Br5Cs3Sr (space group #15), temperature: 200 by r²SCAN+rVV10 -> share of the heat-carrying phonons' scattering that is by four-phonon collisions at 200 K by the Boltzmann equation in r2SCAN 13 %, free path beyond which half of the heat is carried at 200 K by the Boltzmann equation in r2SCAN 10.8 nm